First-principles data

| compound | symmetry | method | result |
|---|---|---|---|
| Au2RuLa3 | Cmmm, orthorhombic | r2SCAN | 44 component of the elastic stiffness tensor in Voigt notation 4.6 GPa; 55 component of the elastic stiffness tensor in Voigt notation 4.8 GPa; 66 component of the elastic stiffness tensor in Voigt notation 23.5 GPa |
| ZnAuNiLa2 | P2_1/m, monoclinic | r2SCAN | 46 component of the elastic stiffness tensor in Voigt notation -3.7 GPa |
| caesium triborate (CsB3O5) | P2_12_12_1, orthorhombic | r2SCAN | 11 component of the elastic stiffness tensor in Voigt notation 39.4 GPa; 12 component of the elastic stiffness tensor in Voigt notation 6.2 GPa; 13 component of the elastic stiffness tensor in Voigt notation 31.4 GPa; 22 component of the elastic stiffness tensor in Voigt notation 101 GPa; 23 component of the elastic stiffness tensor in Voigt notation 19.8 GPa; 33 component of the elastic stiffness tensor in Voigt notation 29.3 GPa |
| Sr3Ag2Au4 | C2/m | r2SCAN | 44 component of the elastic stiffness tensor in Voigt notation 18.1 GPa; 66 component of the elastic stiffness tensor in Voigt notation 21.0 GPa; 25 component of the elastic stiffness tensor in Voigt notation -19.4 GPa |
| Ni5Te2O12 | C2, monoclinic | r2SCAN+U | 46 component of the elastic stiffness tensor in Voigt notation -6.2 GPa |
| Ca2Al2Ge3 | C2/m | r2SCAN | 11 component of the elastic stiffness tensor in Voigt notation 99.9 GPa; 12 component of the elastic stiffness tensor in Voigt notation 28.0 GPa; 13 component of the elastic stiffness tensor in Voigt notation 30.4 GPa; 22 component of the elastic stiffness tensor in Voigt notation 101 GPa; 23 component of the elastic stiffness tensor in Voigt notation 43.6 GPa; 33 component of the elastic stiffness tensor in Voigt notation 103 GPa |
| C18H14N4O6Zn | P-1 | r2SCAN+rVV10 | 11 component of the elastic stiffness tensor in Voigt notation 20.7 GPa; 12 component of the elastic stiffness tensor in Voigt notation 16.3 GPa; 13 component of the elastic stiffness tensor in Voigt notation 10.5 GPa; 22 component of the elastic stiffness tensor in Voigt notation 31.2 GPa; 23 component of the elastic stiffness tensor in Voigt notation 23.3 GPa; 33 component of the elastic stiffness tensor in Voigt notation 61.9 GPa |
| C16H20Cl2CuN8O6 | P-1, triclinic | r2SCAN+rVV10 | 45 component of the elastic stiffness tensor in Voigt notation 4.6 GPa; 46 component of the elastic stiffness tensor in Voigt notation -0.9 GPa; 56 component of the elastic stiffness tensor in Voigt notation 6.4 GPa |
| HP-bismuth sesquioxide | - | r2SCAN | 11 component of the elastic stiffness tensor in Voigt notation 89.6 GPa; 12 component of the elastic stiffness tensor in Voigt notation 28.2 GPa; 13 component of the elastic stiffness tensor in Voigt notation 8.8 GPa; 33 component of the elastic stiffness tensor in Voigt notation 103 GPa; 44 component of the elastic stiffness tensor in Voigt notation 28.9 GPa; 15 component of the elastic stiffness tensor in Voigt notation 2.3 GPa |
| Ti6Sn5 | P63/mmc | r2SCAN | 11 component of the elastic stiffness tensor in Voigt notation 190 GPa; 12 component of the elastic stiffness tensor in Voigt notation 83.1 GPa; 13 component of the elastic stiffness tensor in Voigt notation 58.8 GPa; 33 component of the elastic stiffness tensor in Voigt notation 221 GPa; 44 component of the elastic stiffness tensor in Voigt notation 64.5 GPa |
| Fe3PtAs8 | P2/m | r2SCAN | 11 component of the elastic stiffness tensor in Voigt notation 262 GPa; 12 component of the elastic stiffness tensor in Voigt notation 110 GPa; 13 component of the elastic stiffness tensor in Voigt notation 65.8 GPa; 22 component of the elastic stiffness tensor in Voigt notation 105 GPa; 23 component of the elastic stiffness tensor in Voigt notation 48.5 GPa; 33 component of the elastic stiffness tensor in Voigt notation 317 GPa |
| low-temperature germanium disulphide | Fdd2, orthorhombic | r2SCAN+rVV10 | 11 component of the elastic stiffness tensor in Voigt notation 56.1 GPa; 12 component of the elastic stiffness tensor in Voigt notation 12.3 GPa; 13 component of the elastic stiffness tensor in Voigt notation 19.7 GPa; 22 component of the elastic stiffness tensor in Voigt notation 72.4 GPa; 23 component of the elastic stiffness tensor in Voigt notation 7.6 GPa; 33 component of the elastic stiffness tensor in Voigt notation 23.5 GPa |
| CsCdS3C3N3 | P2_1/c, monoclinic | r2SCAN | 11 component of the elastic stiffness tensor in Voigt notation 36.3 GPa; 12 component of the elastic stiffness tensor in Voigt notation 10.8 GPa; 13 component of the elastic stiffness tensor in Voigt notation 4.1 GPa; 22 component of the elastic stiffness tensor in Voigt notation 19.0 GPa; 23 component of the elastic stiffness tensor in Voigt notation 6.9 GPa; 33 component of the elastic stiffness tensor in Voigt notation 15.8 GPa |
| Ga4PtIrSr2 | Amm2, orthorhombic | r2SCAN | 11 component of the elastic stiffness tensor in Voigt notation 99.4 GPa; 12 component of the elastic stiffness tensor in Voigt notation 75.1 GPa; 13 component of the elastic stiffness tensor in Voigt notation 36.8 GPa; 22 component of the elastic stiffness tensor in Voigt notation 137 GPa; 23 component of the elastic stiffness tensor in Voigt notation 33.1 GPa; 33 component of the elastic stiffness tensor in Voigt notation 86.9 GPa |
| MoWSc2C3 | Cm, monoclinic | r2SCAN | 44 component of the elastic stiffness tensor in Voigt notation 133 GPa; 55 component of the elastic stiffness tensor in Voigt notation 119 GPa; 66 component of the elastic stiffness tensor in Voigt notation 138 GPa; 15 component of the elastic stiffness tensor in Voigt notation 73.2 GPa; 25 component of the elastic stiffness tensor in Voigt notation 22.3 GPa; 35 component of the elastic stiffness tensor in Voigt notation 64.2 GPa |
| Bi6Ca4O13 | Amm2, orthorhombic | r2SCAN | 44 component of the elastic stiffness tensor in Voigt notation 32.9 GPa; 55 component of the elastic stiffness tensor in Voigt notation 30.1 GPa; 66 component of the elastic stiffness tensor in Voigt notation 14.1 GPa |